DFT results

Q: What does r2SCAN give for Mg2Ga4Ge (I4/mmm)?
A: The density of electronic states at ε$_F$ is 0.22 per eV per atom.

Task: estimate the PBEsol result for V2Sn (I4/mmm) (+1% biaxial strain in the (100) plane) (remark: without LO-TO splitting).
Answer: top zone-centre optical mode 283 cm^-1

Task: estimate the r2SCAN result for NaLiCdO2 (C2/m).
Answer: minimum optical phonon frequency ω$_{min}$ at the Γ point (imaginary modes negative) 49.72 cm^-1, mean clamped-ion dielectric constant 3.774 and isotropically averaged refractive index n(λ → ∞) 1.943

Task: estimate the r2SCAN result for MnFe$_2$ (C2/m).
Answer: resistivity–mean free path product along the worst axis 38.8 ×10⁻¹⁶ Ω m²

Q: What does PBEsol+DMFT give for rhombohedral LaNiO$_3$ (under biaxial strain of +3% in the (0001) plane, other dimensions fixed)?
A: The largest lasting magnetic moment of any d shell in the paramagnetic regime is 0.621 μB, the max. instantaneous d moment is 1.379 μB and the quasiparticle mass enhancement 1/Z is 2.884.

Task: estimate the r2SCAN result for MnGaB (Cmmm).
Answer: average volume of manganese atoms by Bader partitioning 9.9 Å3, average volume of gallium atoms by Bader partitioning 17.3 Å3 and average volume of boron atoms by Bader partitioning 7.8 Å3

Task: estimate the r2SCAN+rVV10 result for K$_2$RhBr$_2$Cl$_4$ (I4/mmm).
Answer: ε$_2$ at 0.5 eV excluding the intraband (Drude) term 0.59, ε$_2$ at 0.75 eV excluding the intraband (Drude) term 0.66, ε$_2$ at 1 eV excluding the intraband (Drude) term 0.46, ε$_2$ at 1.25 eV excluding the intraband (Drude) term 0.29, ε$_2$ at 1.5 eV excluding the intraband (Drude) term 0.25 and ε$_2$ at 2 eV excluding the intraband (Drude) term 0.25

Task: estimate the HSE06 + SOC result for holes in ZnAl2Se4 (I-4).
Answer: maximum power factor divided by relaxation time at 300 K 15 ×10¹⁰ W/(m K² s), maximum power factor divided by relaxation time at 600 K 40 ×10¹⁰ W/(m K² s) and maximum power factor divided by relaxation time at 900 K 55 ×10¹⁰ W/(m K² s)

Q: What does PBEsol give for Hf$_3$ZrRe$_8$ (P3m1)?
A: The average volume per atom is 17 Å3/atom.

Task: estimate the r2SCAN+rVV10 result for Fd-3m MgAl2O4(100) on P63/mmc LaSeF(10-10).
Answer: minimum interfacial distance 1.88 Å

Task: estimate the r2SCAN+rVV10 result for Co$_2$Al$_3$ (P-3m1).
Answer: formation enthalpy -0.3 eV/atom

Q: What does r2SCAN+U give for Ba$_2$CrZrO$_6$ (I4/mmm)?
A: The magnitude of the Cr quadrupole coupling constant is 29.1 MHz, the highest-frequency Cr NQR line is 14.5 MHz, the EFG tensor eigenvalue V$_{zz}$ for Zr is -3.87 ×10²¹ V/m², the EFG asymmetry parameter η at the Zr site is 0.00, the magnitude of the Zr quadrupole coupling constant is 16.5 MHz and the highest-frequency Zr NQR line is 4.94 MHz.

Q: What does r2SCAN+U+rVV10 give for CsRbFeI4 (P-1)?
A: The absolute value of the spin moment μ$_S$ at the Fe site (SOC included) is 3.57 μB.

Q: What does r2SCAN give for NaGeN (P6$_3$mc)?
A: The r2SCAN electronic dielectric constant is 6.30.

Q: What does r2SCAN+rVV10 give for the trigonal Te(10-10)/cubic Si(100) interface?
A: The minimum interfacial distance is 2.52 Å and the dipole-induced potential shift at the interface is -0.23 eV.

Task: estimate the r2SCAN+rVV10 result for Sr$_2$Sb$_2$O$_2$Te$_3$ (C2/m).
Answer: magnitude of the Sb quadrupole coupling constant 147 MHz, highest-frequency Sb NQR line 43.2 MHz, EFG tensor eigenvalue V$_{zz}$ for O 8.66 ×10²¹ V/m², EFG asymmetry parameter η at the O site 0.03, magnitude of the O quadrupole coupling constant 5.36 MHz and highest-frequency O NQR line 1.61 MHz